DFT results

Within DFT (r2SCAN), beta1-Cu3Al in Fm-3m is found to have a lattice constant a of 5.781 Å, a density of 7.480 g/cm³, a mean distance to the nearest neighbour of 2.503 Å, a shortest distance from Al to its first shell of neighbours of 2.503 Å and a longest distance from Al to its first shell of neighbours of 2.503 Å. As measured, Cu3Al (Fm-3m) has a = 5.84 Å (β1, BiF3 type, listed for 300-600 C).
Si2GeSn in P-4m2 (with +0.75% equibiaxial strain applied parallel to (001)) was studied in DFT (PBE), where its lattice constant a equals 4.156 Å and its lattice constant c equals 5.821 Å.